Calculated properties

When tetragonal AlInN2 (P4/mmm) is calculated with PET-MAD-S 1.6 (machine-learned potential), the cell volume is 42.50 Å³, the number of formula units Z is 1 and the volume per atom is 10.63 Å³.

We ran SevenNet-l3i5 (machine-learned potential) on D022 TaGa3 and found that its cell volume is 128.8 Å³, its number of formula units Z is 2 and its volume per atom is 16.09 Å³.

When trigonal Ir2In3 (P-3m1) is calculated with HSE06, the cell volume is 96.62 Å³, the number of formula units Z is 1 and the volume per atom is 19.32 Å³.

When rhombohedral CuAlSeTe (R3m) is calculated with r²SCAN, the cell volume (hexagonal axes) is 296.9 Å³, the number of atoms in the cell is 12 and the volume per atom is 24.74 Å³.

We ran LDA on EuRu4P12 (Im-3) and found that its cell volume is 506.5 Å³ and its number of formula units Z is 2.

We ran PET-OMAD-S (machine-learned potential) on Cu3Au-type Pd3Sn and found that its cell volume is 62.67 Å³, its number of formula units Z is 1 and its volume per atom is 15.67 Å³.

We ran PET-OMAD-S (machine-learned potential) on trigonal CGe3Si8 (P3m1) and found that its cell volume (Z = 1) is 226.5 Å³.

We ran r²SCAN on tetragonal Mn3Ge (I4/mmm) (remark: not the ground state; doubtful) and found that its cell volume (Z = 2) is 99.21 Å³ and its volume per atom is 12.40 Å³.

We ran r²SCAN on monoclinic Ni4Rh2Pt3 (C2/m) and found that its cell volume is 236.5 Å³ and its number of formula units Z is 2.

When NiAuSn8 (C222) is calculated with PBE, the cell volume (20 atoms) is 505.1 Å³ and the volume per atom is 25.26 Å³.

When cubic Co2VSi (Fm-3m) is calculated with r²SCAN, the cell volume is 178.6 Å³ and the number of atoms in the cell is 16.

When TiSiO4 (P63mc) is calculated with r²SCAN, the cell volume (12 atoms) is 245.5 Å³.

We ran r²SCAN on CuGeON (Pmc21) and found that its cell volume (8 atoms) is 105.4 Å³.

When rhombohedral CdHg2Zn2O5 (R3m) is calculated with HSE06, the cell volume (hexagonal axes, 30 atoms) is 444.2 Å³ and the volume per atom is 14.81 Å³.

When La2CoHfO6 (P4/mmm) is calculated with PET-OMat-S (machine-learned potential), the cell volume (Z = 1) is 132.0 Å³.

When tetragonal ZrNbN2 (P4/mmm) is calculated with PBEsol, the cell volume (Z = 1) is 44.47 Å³.

When triclinic MgMnV(PO4)2F2 (P1) is calculated with r2SCAN+U, the cell volume is 182.2 Å³ and the number of atoms in the cell is 15.

When cubic Cu4ICl3 (P-43m) is calculated with SevenNet-0 (machine-learned potential), the cell volume (8 atoms) is 174.0 Å³.

We ran optB88-vdW on hexagonal BaAgSb (P63/mmc) and found that its cell volume is 196.6 Å³ and its number of formula units Z is 2.

When monoclinic Na2ScAsS4 (P2/m) is calculated with LDA, the cell volume is 152.5 Å³ and the number of formula units Z is 1.

We ran PBEsol on tetragonal LuNi2Si2 (I4/mmm) and found that its cell volume (Z = 2) is 141.1 Å³.

When triclinic MnAlSb2O6 (P-1) is calculated with r2SCAN+rVV10, the cell volume is 285.0 Å³ and the number of atoms in the cell is 20.

When orthorhombic ZrOs2IrBe2 (Cmmm) is calculated with r²SCAN, the cell volume (12 atoms) is 166.8 Å³ and the volume per atom is 13.90 Å³.

We ran r2SCAN0 on Eu3Fe5O12 garnet and found that its cell volume is 1928 Å³ and its number of atoms in the cell is 160.

We ran PBEsol on orthorhombic InB4P5 (Imm2) and found that its cell volume is 271.0 Å³, its number of atoms in the cell is 20 and its volume per atom is 13.55 Å³.

When SiSn (Cm) is calculated with PBE, the cell volume is 667.1 Å³, the number of formula units Z is 12 and the volume per atom is 27.80 Å³.

We ran rVV10 on Nb4S3Se5 (P3m1) and found that its cell volume is 264.1 Å³ and its number of formula units Z is 1.

We ran PBEsol on rhombohedral YNiO3 (R-3c) and found that its cell volume (hexagonal axes, 30 atoms) is 304.7 Å³.

When cubic MgHfPtZn (F-43m) is calculated with PBEsol, the cell volume is 265.3 Å³ and the number of formula units Z is 4.

When tetragonal InGa2AlAs4 (P-42m) is calculated with HSEsol, the cell volume is 188.4 Å³ and the number of atoms in the cell is 8.

We ran r²SCAN on monoclinic CsAc(SeO3)2 (C2/c) and found that its cell volume is 786.4 Å³, its number of atoms in the cell is 40 and its volume per atom is 19.66 Å³.

When CaZrP2 (R-3m) is calculated with r²SCAN, the cell volume (hexagonal axes) is 255.6 Å³ and the number of atoms in the cell is 12.